r²SCAN run on Sc3Pd2Si4 [C2/m, #12] finished: elastic constant C46 = -5.6 GPa
r2SCAN+rVV10 run on Nb3SeIBr3Cl3 [P3m1, #156] finished: elastic constant C11 = 93.7 GPa, elastic constant C12 = 26.9 GPa, elastic constant C13 = 6.6 GPa, elastic constant C33 = 31.7 GPa, elastic constant C44 = 6.1 GPa, elastic constant C14 = 0.2 GPa
r2SCAN+rVV10 run on Sr2P2S6·10H2O [P-1, #2] finished: elastic constant C44 = 7.9 GPa, elastic constant C55 = 9.2 GPa, elastic constant C66 = 11.7 GPa, elastic constant C14 = 0.5 GPa, elastic constant C15 = -0.8 GPa, elastic constant C16 = -3.7 GPa
r2SCAN+rVV10 run on SnTe [Cmcm, #63] finished: elastic constant C44 = 6.9 GPa, elastic constant C55 = 62.6 GPa, elastic constant C66 = 6.6 GPa
r2SCAN+rVV10 run on Rb2CuTaSe4 [Fddd, #70] finished: elastic constant C44 = 4.1 GPa, elastic constant C55 = 4.7 GPa, elastic constant C66 = 17.4 GPa
r²SCAN run on HfTi4Fe5 [P4/mmm] finished: elastic constant C11 = 407 GPa, elastic constant C12 = 90.6 GPa, elastic constant C13 = 97.4 GPa, elastic constant C33 = 411 GPa, elastic constant C44 = 88.0 GPa, elastic constant C66 = 88.9 GPa
r²SCAN run on Ag5F8 [C2/m, #12] finished: elastic constant C11 = 32.5 GPa, elastic constant C12 = 21.7 GPa, elastic constant C13 = 19.8 GPa, elastic constant C22 = 144 GPa, elastic constant C23 = 27.9 GPa, elastic constant C33 = 37.5 GPa
r²SCAN run on Ca10(O2)(PO4)6 [P-3] finished: elastic constant C11 = 153 GPa, elastic constant C12 = 49.5 GPa, elastic constant C13 = 69.3 GPa, elastic constant C33 = 189 GPa, elastic constant C44 = 47.2 GPa, elastic constant C14 = -0.3 GPa
r2SCAN+rVV10 run on YbIn2Se4 [Cccm, #66] finished: elastic constant C11 = 115 GPa, elastic constant C12 = 22.0 GPa, elastic constant C13 = 24.3 GPa, elastic constant C22 = 56.5 GPa, elastic constant C23 = 21.1 GPa, elastic constant C33 = 70.7 GPa
r²SCAN run on IrO3 [R-3c, #167] finished: elastic constant C11 = 267 GPa, elastic constant C12 = 16.3 GPa, elastic constant C13 = 94.7 GPa, elastic constant C33 = 243 GPa, elastic constant C44 = 132 GPa, elastic constant C14 = -62.0 GPa
r2SCAN+rVV10 run on C26H28O2S4 [P-1, #2] finished: elastic constant C44 = 5.5 GPa, elastic constant C55 = 15.4 GPa, elastic constant C66 = 7.9 GPa, elastic constant C14 = -2.9 GPa, elastic constant C15 = -9.1 GPa, elastic constant C16 = 3.1 GPa
r²SCAN run on TaNb6 [I4/mmm, #139] finished: elastic constant C11 = 255 GPa, elastic constant C12 = 143 GPa, elastic constant C13 = 140 GPa, elastic constant C33 = 259 GPa, elastic constant C44 = 14.1 GPa, elastic constant C66 = 21.1 GPa
r2SCAN+rVV10 run on La4SnSe2S [Imma, #74] finished: elastic constant C44 = 24.4 GPa, elastic constant C55 = 22.8 GPa, elastic constant C66 = 74.2 GPa
r²SCAN run on Sc3Co2Si3 [Cmcm, #63] finished: elastic constant C44 = 83.6 GPa, elastic constant C55 = 87.5 GPa, elastic constant C66 = 97.4 GPa
r2SCAN+U+rVV10 run on Ni(NH3)2Cl2 [C2/m, #12] finished: elastic constant C46 = 4.1 GPa
r2SCAN+rVV10 run on ScIn2Se4 [R-3m, #166] finished: elastic constant C11 = 64.5 GPa, elastic constant C12 = 24.3 GPa, elastic constant C13 = 21.5 GPa, elastic constant C33 = 55.7 GPa, elastic constant C44 = 1.6 GPa, elastic constant C14 = 0.6 GPa
r2SCAN+rVV10 and r2SCAN run on Ag2SnSiTe4 [Fmm2, #42] finished: elastic constant C11 = 47.6 GPa, elastic constant C12 = 21.5 GPa, elastic constant C13 = 26.8 GPa, elastic constant C22 = 115 GPa, elastic constant C23 = 34.0 GPa, elastic constant C33 = 40.8 GPa
r2SCAN+U run on Co3(P2O7)2 [P-1, #2] finished: elastic constant C45 = -0.1 GPa, elastic constant C46 = 5.5 GPa, elastic constant C56 = -8.0 GPa
r2SCAN+U run on TiTa3(PO4)6 [P1, #1] finished: elastic constant C11 = 154 GPa, elastic constant C12 = 50.0 GPa, elastic constant C13 = 57.6 GPa, elastic constant C22 = 152 GPa, elastic constant C23 = 57.1 GPa, elastic constant C33 = 70.9 GPa
r²SCAN run on BaV10S16 [P-1, #2] finished: elastic constant C24 = 3.0 GPa, elastic constant C25 = -1.6 GPa, elastic constant C26 = -8.0 GPa, elastic constant C34 = 9.6 GPa, elastic constant C35 = -1.1 GPa, elastic constant C36 = -1.7 GPa
r²SCAN run on Nb3B4 [Immm] finished: elastic constant C11 = 570 GPa, elastic constant C12 = 166 GPa, elastic constant C13 = 131 GPa, elastic constant C22 = 492 GPa, elastic constant C23 = 168 GPa, elastic constant C33 = 564 GPa
r2SCAN+rVV10 run on Ba3S4I2 [C2/c, #15] finished: elastic constant C11 = 55.7 GPa, elastic constant C12 = 24.7 GPa, elastic constant C13 = 25.7 GPa, elastic constant C22 = 54.6 GPa, elastic constant C23 = 23.3 GPa, elastic constant C33 = 46.8 GPa
r2SCAN+rVV10 run on C18H18Cl2N2O2 [P-1, #2] finished: elastic constant C11 = 13.7 GPa, elastic constant C12 = 12.0 GPa, elastic constant C13 = 11.3 GPa, elastic constant C22 = 22.2 GPa, elastic constant C23 = 4.1 GPa, elastic constant C33 = 20.8 GPa
r²SCAN run on Tm3Pd4Ge4 [Immm, #71] finished: elastic constant C11 = 203 GPa, elastic constant C12 = 88.6 GPa, elastic constant C13 = 82.8 GPa, elastic constant C22 = 226 GPa, elastic constant C23 = 76.7 GPa, elastic constant C33 = 224 GPa
r²SCAN run on BaAg2InGa [Imm2, #44] finished: elastic constant C44 = 21.7 GPa, elastic constant C55 = 27.8 GPa, elastic constant C66 = 10.5 GPa
r²SCAN run on Sr4AgZn3 [Pmm2] finished: elastic constant C11 = 35.3 GPa, elastic constant C12 = 23.9 GPa, elastic constant C13 = 21.6 GPa, elastic constant C22 = 44.5 GPa, elastic constant C23 = 22.2 GPa, elastic constant C33 = 31.0 GPa
r2SCAN+rVV10 run on C18H24CuN2O12 [P-1, #2] finished: elastic constant C44 = 7.9 GPa, elastic constant C55 = 9.4 GPa, elastic constant C66 = 20.1 GPa, elastic constant C14 = -3.7 GPa, elastic constant C15 = -6.1 GPa, elastic constant C16 = 20.7 GPa
r²SCAN run on YbOsB2 [Pnma, #62] finished: elastic constant C11 = 366 GPa, elastic constant C12 = 89.8 GPa, elastic constant C13 = 137 GPa, elastic constant C22 = 421 GPa, elastic constant C23 = 152 GPa, elastic constant C33 = 374 GPa
r²SCAN run on La3NiC4 [C2/m] finished: elastic constant C11 = 223 GPa, elastic constant C12 = 48.7 GPa, elastic constant C13 = 69.3 GPa, elastic constant C22 = 140 GPa, elastic constant C23 = 64.8 GPa, elastic constant C33 = 113 GPa
r²SCAN run on CrV3S6 [P-1] finished: elastic constant C24 = -3.4 GPa, elastic constant C25 = -6.7 GPa, elastic constant C26 = -0.7 GPa, elastic constant C34 = -2.1 GPa, elastic constant C35 = -3.6 GPa, elastic constant C36 = -2.5 GPa
r²SCAN run on RbNaTiO3 [C2/c, #15] finished: elastic constant C44 = 29.4 GPa, elastic constant C55 = 2.9 GPa, elastic constant C66 = 18.8 GPa, elastic constant C15 = -2.3 GPa, elastic constant C25 = 1.8 GPa, elastic constant C35 = -9.7 GPa
r²SCAN run on CaCo4Sn6 [I-42m, #121] finished: elastic constant C11 = 203 GPa, elastic constant C12 = 45.3 GPa, elastic constant C13 = 64.0 GPa, elastic constant C33 = 213 GPa, elastic constant C44 = 68.3 GPa, elastic constant C66 = 34.0 GPa